First-principles data

Calculations on hexagonal NaBaLaI₃Br₃ (#174) with r2SCAN+rVV10 yield a total magnetic moment per atom of 0.00 Bohr magnetons per atom.
Calculations on trigonal InGaSeS (#164) with HSE06+D3 yield a total magnetic moment per atom of 0.00 Bohr magnetons per atom.
With r2SCAN+U, we obtain for monoclinic neodymium manganese rhenium oxide (NdMnReO₆) (#7) (remark: 4f moments left out) a total magnetic moment per atom of 0.00 Bohr magnetons per atom.
Calculations on tetragonal barium chromium beryllium phosphide (BaCrBeP₂) (#119) with r²SCAN yield a total magnetic moment per atom of 0.00 Bohr magnetons per atom.
Calculations on trigonal Ir₃TeI₃Br₄ (#156) with r²SCAN yield a total magnetic moment per atom of 0.00 Bohr magnetons per atom.
With r²SCAN, we obtain for tetragonal LiVN₂F₄ (#82) a total magnetic moment per atom of 0.00 Bohr magnetons per atom.
Calculations on tetragonal titanium molybdenum hydride (Ti₂Mo₃H₂) (#139) with r²SCAN yield a total magnetic moment per atom of 0.00 Bohr magnetons per atom.
Calculations on trigonal lanthanum osmium copper bromide (La₆Os₆Cu₂Br₃) (#156) with PBE yield a total magnetic moment per atom of 0.00 Bohr magnetons per atom.